First-principles data

| compound | space group | system | functional | remark | result |
|---|---|---|---|---|---|
| PbZn₂CdSe₂Te₂ | Cm, monoclinic | - | HISS | doubtful: the cell and its end members may not have kept one structure | energy of mixing from PbCd3Se2Te2 and PbZn3Se2Te2 in the Cm structure 7.040 meV/atom |
| MoSi2-type OsAl₂ | - | T/K = 600 | r2SCAN meta-GGA | - | lattice thermal conductivity (a) 11 W/(m K); lattice thermal conductivity (b) 11 W/(m K); lattice thermal conductivity (c) 11 W/(m K) |
| CaLaRhPd | Amm2, orthorhombic | - | r2SCAN meta-GGA | - | formation energy -0.70 eV/atom |
| Zn₂SnGeN₄ | I4̄, tetragonal | - | r2SCAN meta-GGA | - | shear modulus 83 GPa; Young's modulus 215 GPa |
| HfPd₂Si₂ | I4/mmm, tetragonal | neutral Pd-on-Hf antisite defect (Pd_{Hf}), 25 atoms per supercell | MS1 | - | density of states within about 0.4 eV of the Fermi level 0.470 states/eV per atom |
| Ga₄N₂PAs | P4̄2m, tetragonal | - | r2SCAN meta-GGA | - | lowest optical phonon at the zone centre (negative if imaginary) 118.1 cm⁻¹; mean lattice thermal conductivity at 300 K 27.20 W/(m K); lattice thermal conductivity across the c axis at 300 K 26.80 W/(m K); lattice thermal conductivity along the c axis at 300 K 28.01 W/(m K); mean lattice thermal conductivity at 300 K with a single isotope of each element 27.71 W/(m K) |
| BiMgS₂Br | C2/m, monoclinic | - | r2SCAN meta-GGA | - | volume 24.1 Å³/atom |
| ordered In₀.₂Al₀.₈N | R3̄m, rhombohedral | pressure: 8 GPa | HSE06+BSE | - | binding energy of the lowest direct exciton 0.323 eV; refractive index at 589 nm with excitons 2.367 |
| Ti₃Al₄C₆ | R3̄m, rhombohedral | - | r2SCAN meta-GGA | - | formation energy -0.50 eV/atom |
| Mn5Cr(PO4)6 | P1 | - | r2SCAN+U | - | bulk over shear modulus 2.97; longitudinal sound speed 7.50 km/s; transverse sound speed 3.62 km/s; mean sound speed 4.06 km/s; Debye temperature 530 K; minimum lattice thermal conductivity 1.6 W/(m K) |
| HgZnTe2 | Pna21 | - | r2SCAN+rVV10 shifted to the HSE06 gap | - | refractive index at 589 nm (along a) 3.30; refractive index at 589 nm (along b) 3.37; refractive index at 589 nm (along c) 3.36 |
| Mg3ZnTe4 | P-43m | Al on Mg's site | DD-RSH-CAM | - | transition level above valence band (+1/-1) 2.97 eV; transition level below conduction band (+1/-1) 0.50 eV |
| Tl2Mn2VSe4 | C2/m | - | r2SCAN meta-GGA | - | nearest neighbours (Mn–Se) 2.43 Å; nearest neighbours (V–Se) 2.71 Å; nearest neighbours (Tl–Se) 3.33 Å |
| CaAg4P2 | Cmmm | at 10 GPa | r2SCAN meta-GGA | - | longest distance from Ag to its first shell of neighbours 2.859 Å; change in volume -8.809 % |
| BaPdSi | P2₁3, cubic | hole carriers | HSE06 + spin-orbit coupling | - | highest power factor over relaxation time (300 K) 1.0 ×10¹⁰ W/(m K² s); highest power factor over relaxation time (600 K) 4.1 ×10¹⁰ W/(m K² s); highest power factor over relaxation time (900 K) 8.8 ×10¹⁰ W/(m K² s) |
| Hf₄Co₂IrCu | R3̄m, rhombohedral | - | r2SCAN meta-GGA | - | states at Fermi level with spin-orbit coupling 0.37 per eV per atom; cohesive energy with spin-orbit coupling 5.98 eV/atom |